Calculated properties

We ran r²SCAN on Ag3In2Sn2 (C2/m) and found that its interband ε2 (3 eV) is 11 and its interband ε2 (5 eV) is 2.7.

We ran r²SCAN on B6Ta5 (Cmmm) and found that its interband ε2 (3 eV) is 14 and its interband ε2 (5 eV) is 12.

We ran r²SCAN on Al3GaLa (I4mm) and found that its interband ε2 (3 eV) is 22 and its interband ε2 (5 eV) is 7.4.

We ran r²SCAN on RhSn2Ti6 (P-62m) and found that its interband ε2 (3 eV) is 17 and its interband ε2 (5 eV) is 9.9.

When Ga2Mg3Rh3 (Immm) is calculated with r²SCAN, the interband ε2 (3 eV) is 11 and the interband ε2 (5 eV) is 8.5.

We ran r²SCAN on Ta4NiGa (P4/mcc) and found that its interband ε2 (3 eV) is 17 and its interband ε2 (5 eV) is 11.

We ran r²SCAN on PPtSc (P2_1/m) and found that its interband ε2 (0.5 eV) is 29, its interband ε2 (0.75 eV) is 15, its interband ε2 (1 eV) is 15, its interband ε2 (1.25 eV) is 16, its interband ε2 (1.5 eV) is 15 and its interband ε2 (2 eV) is 19.

When AuCd4La2Rh (Amm2) is calculated with r²SCAN, the interband ε2 (3 eV) is 12 and the interband ε2 (5 eV) is 5.6.

When Rh2ScZn (P4/mmm) is calculated with r²SCAN, the interband ε2 (0.5 eV) is 37, the interband ε2 (0.75 eV) is 29, the interband ε2 (1 eV) is 20, the interband ε2 (1.25 eV) is 16, the interband ε2 (1.5 eV) is 18 and the interband ε2 (2 eV) is 17.

We ran r²SCAN on CaAuAl (P4/nmm) and found that its interband ε2 (3 eV) is 8.5 and its interband ε2 (5 eV) is 5.2.

When GaNb2Pd9 (P4/mmm) is calculated with r²SCAN, the interband ε2 (3 eV) is 25 and the interband ε2 (5 eV) is 6.9.

When Pd8PtZn2 (C2/m) is calculated with r²SCAN, the interband ε2 (3 eV) is 11 and the interband ε2 (5 eV) is 5.3.

We ran r²SCAN on Al2InPd9 (P4/mmm) and found that its interband ε2 (3 eV) is 12 and its interband ε2 (5 eV) is 5.7.

We ran r²SCAN on CaZn6Ga2 (P4/mmm) and found that its interband ε2 (0.5 eV) is 28, its interband ε2 (0.75 eV) is 38, its interband ε2 (1 eV) is 39, its interband ε2 (1.25 eV) is 33, its interband ε2 (1.5 eV) is 32 and its interband ε2 (2 eV) is 29.

When AsNi2PSr (I4mm) is calculated with r²SCAN, the interband ε2 (0.5 eV) is 53, the interband ε2 (0.75 eV) is 38, the interband ε2 (1 eV) is 20, the interband ε2 (1.25 eV) is 12, the interband ε2 (1.5 eV) is 9.3 and the interband ε2 (2 eV) is 6.1.

When Mg3Sr4 (I4/mmm) is calculated with r²SCAN, the interband ε2 (3 eV) is 4.0 and the interband ε2 (5 eV) is 1.4.

We ran r²SCAN on CuMgPdRh (F-43m) and found that its interband ε2 (0.5 eV) is 38, its interband ε2 (0.75 eV) is 40, its interband ε2 (1 eV) is 33, its interband ε2 (1.25 eV) is 24, its interband ε2 (1.5 eV) is 23 and its interband ε2 (2 eV) is 21.

We ran r²SCAN on IrLi2PdSc2Sn2 (P-4m2) and found that its interband ε2 (3 eV) is 17 and its interband ε2 (5 eV) is 14.

We ran r²SCAN on B2Nb3S (P6_3/mmc) and found that its interband ε2 (3 eV) is 16 and its interband ε2 (5 eV) is 10.

We ran r²SCAN on Cu4InP10 (R3m) and found that its interband ε2 (3 eV) is 10 and its interband ε2 (5 eV) is 12.

When BaCuP (P63/mmc) is calculated with r²SCAN, the interband ε2 (0.5 eV) is 0.30, the interband ε2 (0.75 eV) is 0.01, the interband ε2 (1 eV) is 0.04, the interband ε2 (1.25 eV) is 0.43, the interband ε2 (1.5 eV) is 5.8 and the interband ε2 (2 eV) is 16.

When AgSnSr2 (P4/mmm) is calculated with r²SCAN, the interband ε2 (0.5 eV) is 41, the interband ε2 (0.75 eV) is 23, the interband ε2 (1 eV) is 17, the interband ε2 (1.25 eV) is 14, the interband ε2 (1.5 eV) is 11 and the interband ε2 (2 eV) is 13.

When Rh6SiSn3Sr (P-6m2) is calculated with r²SCAN, the interband ε2 (0.5 eV) is 56, the interband ε2 (0.75 eV) is 45, the interband ε2 (1 eV) is 35, the interband ε2 (1.25 eV) is 27, the interband ε2 (1.5 eV) is 25 and the interband ε2 (2 eV) is 20.

When Au2SiY (Cmcm) is calculated with r²SCAN, the interband ε2 (3 eV) is 15 and the interband ε2 (5 eV) is 6.9.

When La2Rh3SnGe4 (P-4m2) is calculated with r²SCAN, the interband ε2 (3 eV) is 12 and the interband ε2 (5 eV) is 9.9.

When CaP2Sn2 (R-3m) is calculated with r2SCAN+rVV10, the interband ε2 (0.5 eV) is 0.75, the interband ε2 (0.75 eV) is 3.3, the interband ε2 (1 eV) is 5.9, the interband ε2 (1.25 eV) is 10, the interband ε2 (1.5 eV) is 12 and the interband ε2 (2 eV) is 12.

We ran r²SCAN on As2LaPd7 (I4/mmm) and found that its interband ε2 (0.5 eV) is 36, its interband ε2 (0.75 eV) is 30, its interband ε2 (1 eV) is 23, its interband ε2 (1.25 eV) is 16, its interband ε2 (1.5 eV) is 15 and its interband ε2 (2 eV) is 17.

When PdSrZn2 (Cmcm) is calculated with r²SCAN, the interband ε2 (3 eV) is 6.7 and the interband ε2 (5 eV) is 2.8.

When Po2Se3 (C2/m) is calculated with r2SCAN+rVV10, the interband ε2 (0.5 eV) is 48, the interband ε2 (0.75 eV) is 29, the interband ε2 (1 eV) is 22, the interband ε2 (1.25 eV) is 23, the interband ε2 (1.5 eV) is 36 and the interband ε2 (2 eV) is 46.

We ran r²SCAN on BaNi3As2 (C2/m) and found that its interband ε2 (0.5 eV) is 64, its interband ε2 (0.75 eV) is 42, its interband ε2 (1 eV) is 23, its interband ε2 (1.25 eV) is 16, its interband ε2 (1.5 eV) is 14 and its interband ε2 (2 eV) is 12.

We ran r²SCAN on Ag6BiIn (P-6m2) and found that its interband ε2 (0.5 eV) is 87, its interband ε2 (0.75 eV) is 68, its interband ε2 (1 eV) is 64, its interband ε2 (1.25 eV) is 40, its interband ε2 (1.5 eV) is 28 and its interband ε2 (2 eV) is 13.

We ran r²SCAN on Ti3Rh2Cu (Cmmm) and found that its interband ε2 (3 eV) is 16 and its interband ε2 (5 eV) is 13.